Crystal, Symmetry, Theory, Result
cubic TaPt2, "Fd-3m, no. 227", OFR2, unit-cell volume 389.2 Å³; number of atoms in the cell 24
tetragonal TmCo2As2, "P4/nmm, no. 129", GGA-PBE, unit-cell volume (Z = 2) 154.9 Å³
Ag3CuS2, I41/amd, r²SCAN, unit-cell volume 882.2 Å³; number of formula units Z 8
tetragonal LiIn3Ga3Bi, "P4mm, no. 99", WC, unit-cell volume (8 atoms) 180.1 Å³; volume per atom 22.51 Å³
InGa2AlO6, R3, LDA, "unit-cell volume (hexagonal axes, 30 atoms) 294.4 Å³"
tetragonal ordered Ta2Se0.5S0.5, "P4mm, no. 99", r2SCAN+D4, unit-cell volume (6 atoms) 108.5 Å³
tetragonal SrAgAl6, "P4/mmm, no. 123", r2SCAN+SOC, unit-cell volume (8 atoms) 165.6 Å³
monoclinic Ti4Mo3, "Cm, no. 8", GGA-PBEsol, unit-cell volume (Z = 2) 219.7 Å³
LaNbO4, I41/amd, PET-OMat-S (machine-learned potential), unit-cell volume (24 atoms) 405.3 Å³
orthorhombic LaPtGeSi, "Cmcm, no. 63", r²SCAN, unit-cell volume 325.7 Å³; number of atoms in the cell 16
NaCuClI, P4/mmm, PET-MAD-S 1.6 (machine-learned potential), unit-cell volume (4 atoms) 95.79 Å³
orthorhombic Mg2CdSc6Ga3, "Cmmm, no. 65", HSE06, unit-cell volume 492.8 Å³; number of formula units Z 2; volume per atom 20.53 Å³
orthorhombic nickel monosilicide, "Pnma, no. 62", GGA-PBEsol, unit-cell volume (8 atoms) 94.50 Å³; volume per atom 11.81 Å³
orthorhombic Sc4FeCo3, "Fmmm, no. 69", MACE-MPA-0 (machine-learned potential), unit-cell volume 489.4 Å³; number of formula units Z 4
ordered Hf0.5Zr0.5O2, "Pm, no. 6", LDA, unit-cell volume 65.12 Å³; number of atoms in the cell 6
tetragonal CsNbN2, "I-42d, no. 122", r2SCAN+rVV10, unit-cell volume (16 atoms) 333.6 Å³
monoclinic BiSb2S2, "C2/m, no. 12", r2SCAN+D4, unit-cell volume (Z = 4) 555.0 Å³
tetragonal IrCuZnAl, "I-4m2, no. 119", PET-OMAD-S (machine-learned potential), unit-cell volume 104.6 Å³; number of atoms in the cell 8
hexagonal Mg14CoSb, "P-6m2, no. 187", r²SCAN, unit-cell volume (Z = 1) 343.8 Å³
orthorhombic K2TiF5, "Immm, no. 71", GGA-PBEsol, unit-cell volume (16 atoms) 268.8 Å³
monoclinic LiEuW2O8, "P2/c, no. 13", r²SCAN, unit-cell volume 300.5 Å³; number of atoms in the cell 24; volume per atom 12.52 Å³
tetragonal Ti3ReCo2, "P4/mmm, no. 123", HISS, unit-cell volume 80.96 Å³; number of atoms in the cell 6; volume per atom 13.49 Å³
cubic nickel beryllide (NiBe), "Pm-3m, no. 221", GGA-PBEsol, unit-cell volume (2 atoms) 17.26 Å³
Zr2Ni3Ir, R-3m, mBEEF, unit-cell volume (hexagonal axes) 256.0 Å³; number of formula units Z 3